Compound, Symmetry, Method, Volume [Å³/atom]
AgZnF5, "P21/c, monoclinic", r²SCAN, 14.1